Computed values

[r2SCAN meta-GGA] TaV5Rh2 (P-4m2): convex hull distance ΔE_hull = 30 meV atom⁻¹, cohesive energy (E_coh) = 5.61 eV per atom, DOS at E_F = 0.52 per eV per atom, γ_band = 9.76 mJ/(mol K²), density = 9.50 g/cm^3, formation energy per atom including spin-orbit coupling = -0.338 eV per atom
[r2SCAN meta-GGA] Ce2PdSi3 (P6/mmm): convex hull distance ΔE_hull = 0.0 meV atom⁻¹, cohesive energy (E_coh) = 5.28 eV per atom, DOS at E_F = 0.66 per eV per atom, γ_band = 9.36 mJ/(mol K²), density = 6.20 g/cm^3
[r2SCAN meta-GGA] YCo2P2 (P-3m1): convex hull distance ΔE_hull = 85 meV atom⁻¹, cohesive energy (E_coh) = 5.02 eV per atom, DOS at E_F = 0.61 per eV per atom, γ_band = 7.25 mJ/(mol K²), density = 5.87 g/cm^3
[r2SCAN meta-GGA] TmAgSn (P63mc) (remark: 4f levels left out): convex hull distance ΔE_hull = 0.0 meV atom⁻¹, DOS at E_F = 0.13 per eV per atom, γ_band = 0.87 mJ/(mol K²), density = 9.51 g/cm^3, formation energy per atom including spin-orbit coupling = -0.620 eV per atom
[r2SCAN meta-GGA] Y4Pt (I-42d): convex hull distance ΔE_hull = 82 meV atom⁻¹, cohesive energy (E_coh) = 4.96 eV per atom, DOS at E_F = 1.04 per eV per atom, γ_band = 12.25 mJ/(mol K²), density = 5.97 g/cm^3, formation energy per atom including spin-orbit coupling = -0.522 eV per atom
[r2SCAN meta-GGA] YFeSi3 (I4mm): convex hull distance ΔE_hull = 51 meV atom⁻¹, cohesive energy (E_coh) = 5.04 eV per atom, DOS at E_F = 0.38 per eV per atom, γ_band = 4.45 mJ/(mol K²), density = 4.86 g/cm^3
[r2SCAN meta-GGA] Na2AsS2 (C2/m): convex hull distance ΔE_hull = 76 meV atom⁻¹, cohesive energy (E_coh) = 3.06 eV per atom, DOS at E_F = 0.05 per eV per atom, γ_band = 0.65 mJ/(mol K²), density = 2.55 g/cm^3
[r2SCAN meta-GGA] AlB2-type HfB2 (P6/mmm): convex hull distance ΔE_hull = 0.0 meV atom⁻¹, cohesive energy (E_coh) = 7.32 eV per atom, DOS at E_F = 0.09 per eV per atom, γ_band = 0.63 mJ/(mol K²), density = 11.21 g/cm^3, formation energy per atom including spin-orbit coupling = -1.070 eV per atom [measured: cohesive energy 494 kcal/mol, or 7.14 eV per atom (derived from formation enthalpy at 298 K), Sommerfeld coefficient 0.999 mJ/(mol K²), density 11.2 g/cm³ (hexagonal, theoretical density), formation enthalpy -80 kcal/mol, or -1.16 eV/atom (298 K)]
[r2SCAN meta-GGA] LaAu2Sn2 (P4/nmm): convex hull distance ΔE_hull = 0.0 meV atom⁻¹, cohesive energy (E_coh) = 4.12 eV per atom, DOS at E_F = 0.40 per eV per atom, γ_band = 4.65 mJ/(mol K²), density = 10.45 g/cm^3, formation energy per atom including spin-orbit coupling = -0.679 eV per atom
[r2SCAN meta-GGA] CuAu2Ga2 (Cmc21): convex hull distance ΔE_hull = 49 meV atom⁻¹, cohesive energy (E_coh) = 3.41 eV per atom, DOS at E_F = 0.24 per eV per atom, γ_band = 2.75 mJ/(mol K²), density = 12.35 g/cm^3, formation energy per atom including spin-orbit coupling = -0.145 eV per atom
[r2SCAN meta-GGA] Pd8Pt2Ag (C2/m): convex hull distance ΔE_hull = 17 meV atom⁻¹, cohesive energy (E_coh) = 4.29 eV per atom, DOS at E_F = 1.30 per eV per atom, γ_band = 33.8 mJ/(mol K²), density = 13.42 g/cm^3, formation energy per atom including spin-orbit coupling = -0.023 eV per atom
[r²SCAN+rVV10] La4GaTeS2 (P2/m): convex hull distance ΔE_hull = 68 meV atom⁻¹, cohesive energy (E_coh) = 5.39 eV per atom, DOS at E_F = 0.53 per eV per atom, γ_band = 10.00 mJ/(mol K²), density = 5.88 g/cm^3, formation energy per atom including spin-orbit coupling = -1.809 eV per atom
[r2SCAN meta-GGA] La4AlSnO (Cmcm): convex hull distance ΔE_hull = 83 meV atom⁻¹, cohesive energy (E_coh) = 4.90 eV per atom, DOS at E_F = 0.73 per eV per atom, γ_band = 11.97 mJ/(mol K²), density = 5.77 g/cm^3, formation energy per atom including spin-orbit coupling = -1.273 eV per atom
[r2SCAN meta-GGA] FeNi2Pt (P4/mmm): convex hull distance ΔE_hull = 0.0 meV atom⁻¹, cohesive energy (E_coh) = 5.16 eV per atom, DOS at E_F = 0.55 per eV per atom, γ_band = 5.12 mJ/(mol K²), density = 12.47 g/cm^3, formation energy per atom including spin-orbit coupling = -0.238 eV per atom
[r2SCAN meta-GGA] Pu2Rh3P (R-3m): convex hull distance ΔE_hull = 20 meV atom⁻¹, cohesive energy (E_coh) = 5.27 eV per atom, DOS at E_F = 0.68 per eV per atom, γ_band = 9.54 mJ/(mol K²), density = 13.55 g/cm^3, formation energy per atom including spin-orbit coupling = -0.919 eV per atom
[r2SCAN meta-GGA] Sc4PSe3 (Cmmm): convex hull distance ΔE_hull = 7 meV atom⁻¹, cohesive energy (E_coh) = 5.23 eV per atom, DOS at E_F = 0.47 per eV per atom, γ_band = 8.96 mJ/(mol K²), density = 4.64 g/cm^3